Formula; Symmetry; Theory; Conduction-band effective mass [m₀]
CoLa4O8; No. 65; r²SCAN+U; 3.30